Simulation summary

monoclinic InVBr4 (space group C2/m, No. 12) was studied in r²SCAN+U+rVV10, where its energy above the ground-state hull equals 91 meV atom⁻¹, its N(E_F) equals 0.08 per eV per atom, its γ_band equals 1.14 mJ/(mol K²) and its ρ equals 4.69 g/cm³.
MgGe2O5 (space group P-1) was studied in r2SCAN, where its vibrational entropy at 50 K equals 4.0 J/(mol K), its vibrational entropy at 100 K equals 21.6 J/(mol K), its vibrational entropy at 200 K equals 72.8 J/(mol K), its vibrational entropy at 298 K equals 121.6 J/(mol K), its vibrational entropy at 600 K equals 235.2 J/(mol K) and its vibrational entropy at 1000 K equals 330.4 J/(mol K).
TlBa2CuHgO5 (space group I4mm) was studied in r2SCAN, where its energy above the ground-state hull equals 62 meV atom⁻¹, its cohesive energy equals 4.03 eV/atom, its N(E_F) equals 0.14 per eV per atom, its γ_band equals 3.4 mJ/(mol K²), its ρ equals 7.75 g/cm³ and its formation enthalpy with spin-orbit coupling equals -1.548 eV/atom.
Ba4Cu3SnO9 (space group Pm-3n) was studied in r2SCAN, where its vibrational entropy at 50 K equals 32 J/(mol K), its vibrational entropy at 100 K equals 122 J/(mol K), its vibrational entropy at 200 K equals 299 J/(mol K), its vibrational entropy at 298 K equals 435 J/(mol K), its vibrational entropy at 600 K equals 707 J/(mol K) and its vibrational entropy at 1000 K equals 918 J/(mol K).
Within r2SCAN, FePd4Cu3 (space group C2/m) is found to have an energy above the ground-state hull of 96 meV atom⁻¹, a cohesive energy of 4.16 eV/atom, a N(E_F) of 0.45 per eV per atom, a γ_band of 8.56 mJ/(mol K²) and a ρ of 10.31 g/cm³.
monoclinic AcNiH4 (space group P2_1/m, No. 11) was studied in r2SCAN, where its energy above the ground-state hull equals 0.0 meV atom⁻¹, its cohesive energy equals 3.45 eV/atom, its N(E_F) equals 0.13 per eV per atom, its γ_band equals 1.80 mJ/(mol K²), its ρ equals 7.39 g/cm³ and its formation enthalpy with spin-orbit coupling equals -0.524 eV/atom.
Within r2SCAN, hexagonal Sc5Te3 (space group P6_3/mcm, No. 193) is found to have a heat capacity at 50 K and constant volume of 60.8 J/(mol K), a heat capacity at 100 K and constant volume of 132.8 J/(mol K), a heat capacity at 200 K and constant volume of 177.6 J/(mol K), a heat capacity at 298 K and constant volume of 189.6 J/(mol K), a heat capacity at 600 K and constant volume of 196.8 J/(mol K) and a heat capacity at 1000 K and constant volume of 198.4 J/(mol K).
Within r2SCAN, Sc5HfCo6 (space group Cmmm) is found to have an energy above the ground-state hull of 1 meV atom⁻¹, a cohesive energy of 4.90 eV/atom, a N(E_F) of 0.36 per eV per atom, a γ_band of 10.1 mJ/(mol K²), a ρ of 6.76 g/cm³ and a formation enthalpy with spin-orbit coupling of -0.329 eV/atom.
rhombohedral PdSe (space group R-3m, No. 166) (on the lattice of PtSe) was studied in PBEsol+DMFT, where its electronic specific heat coefficient equals 2.576 mJ/(mol K²).
Within r2SCAN, tetragonal Ti5MnIr4 (space group P4/mmm, No. 123) is found to have an energy above the ground-state hull of 36 meV atom⁻¹, a cohesive energy of 6.33 eV/atom, a N(E_F) of 0.49 per eV per atom, a γ_band of 11.6 mJ/(mol K²), a ρ of 12.2 g/cm³ and a formation enthalpy with spin-orbit coupling of -0.805 eV/atom.
Within PBEsol+DMFT, tetragonal FeCo4In5 (space group P4/mmm, No. 123) is found to have an electronic specific heat coefficient of 61.11 mJ/(mol K²).
orthorhombic LaCu6Al6 (space group Immm, No. 71) was studied in r2SCAN, where its energy above the ground-state hull equals 35 meV atom⁻¹, its cohesive energy equals 4.11 eV/atom, its N(E_F) equals 0.25 per eV per atom, its γ_band equals 7.5 mJ/(mol K²) and its ρ equals 5.88 g/cm³.
LiNb2O5 (space group Cmcm) was studied in r2SCAN, where its heat capacity at 50 K and constant volume equals 17.6 J/(mol K), its heat capacity at 100 K and constant volume equals 57.6 J/(mol K), its heat capacity at 200 K and constant volume equals 120.0 J/(mol K), its heat capacity at 298 K and constant volume equals 152.0 J/(mol K), its heat capacity at 600 K and constant volume equals 184.8 J/(mol K) and its heat capacity at 1000 K and constant volume equals 193.6 J/(mol K).
Within r2SCAN, tetragonal YAgTe2O8 (space group I-4, No. 82) is found to have a heat capacity at 50 K and constant volume of 52 J/(mol K), a heat capacity at 100 K and constant volume of 118 J/(mol K), a heat capacity at 200 K and constant volume of 194 J/(mol K), a heat capacity at 298 K and constant volume of 233 J/(mol K), a heat capacity at 600 K and constant volume of 277 J/(mol K) and a heat capacity at 1000 K and constant volume of 290 J/(mol K).
orthorhombic LaYPtZn (space group Amm2, No. 38) was studied in r2SCAN, where its energy above the ground-state hull equals 60 meV atom⁻¹, its cohesive energy equals 4.60 eV/atom, its N(E_F) equals 0.88 per eV per atom, its γ_band equals 8.32 mJ/(mol K²), its ρ equals 8.26 g/cm³ and its formation enthalpy with spin-orbit coupling equals -0.784 eV/atom.
An isolated sheet of tetragonal Ni5AlSe2 (space group I4/mmm, No. 139) (1 layer) was studied in PBEsol+DMFT, where its electronic specific heat coefficient equals 11.696 mJ/(mol K²).
Within PBEsol+DMFT, tetragonal NbRh3Al2 (space group P4/mmm, No. 123) is found to have an electronic specific heat coefficient of 5.472 mJ/(mol K²).
tetragonal Ti5Mn4 (space group I4/mmm, No. 139) (double counting: fixed, bands: pbesol, kelvin: 600) was studied in PBEsol+DMFT at 600 K with a fixed double counting, where its DMFT magnetic-ion character of the band-edge states (lesser of the two edge values, 0 if there is no gap or a broad band defines it) equals 0.00 % and its electronic heat capacity coefficient by DMFT equals 30.6 mJ/(mol K²).
rhombohedral Cs3Be2Br8 (space group R-3m, No. 166) was studied in r²SCAN+rVV10, where its energy above the ground-state hull equals 71 meV atom⁻¹, its cohesive energy equals 3.17 eV/atom, its N(E_F) equals 1.07 per eV per atom, its γ_band equals 32.9 mJ/(mol K²) and its ρ equals 3.99 g/cm³.
Within r2SCAN, tetragonal ZrCu2Al5 (space group I4/mmm, No. 139) is found to have an energy above the ground-state hull of 19 meV atom⁻¹, a cohesive energy of 4.30 eV/atom, a N(E_F) of 0.24 per eV per atom, a γ_band of 4.48 mJ/(mol K²) and a ρ of 4.88 g/cm³.
Within r2SCAN, Sc4GeSbTe2 (space group P2/m) is found to have an energy above the ground-state hull of 15 meV atom⁻¹, a cohesive energy of 4.61 eV/atom, a N(E_F) of 0.32 per eV per atom, a γ_band of 6.00 mJ/(mol K²), a ρ of 5.33 g/cm³ and a formation enthalpy with spin-orbit coupling of -1.218 eV/atom.
orthorhombic Cs2Cu5Se4 (space group Cmcm, No. 63) was studied in r2SCAN, where its energy above the ground-state hull equals 12 meV atom⁻¹, its cohesive energy equals 3.40 eV/atom, its N(E_F) equals 0.37 per eV per atom, its γ_band equals 9.5 mJ/(mol K²) and its ρ equals 5.80 g/cm³.
cubic HgTe (space group F-43m, No. 216) was studied in r²SCAN+rVV10, where its vibrational entropy at 50 K equals 32.2 J/(mol K), its vibrational entropy at 100 K equals 58.2 J/(mol K), its vibrational entropy at 200 K equals 90.0 J/(mol K), its vibrational entropy at 298 K equals 109.4 J/(mol K), its vibrational entropy at 600 K equals 144.0 J/(mol K) and its vibrational entropy at 1000 K equals 169.4 J/(mol K). In the lab, HgTe (F-43m) shows a standard entropy of 27 cal/(mol K) (298 K).
Within PET-MAD, harmonic, at constant volume, on a structure that the potential relaxed and DFT didn't, rhombohedral Zn2TiMoN4 (space group R3m, No. 160) is found to have a harmonic heat capacity at 298 K by a learned potential of 148.0 J/(mol K).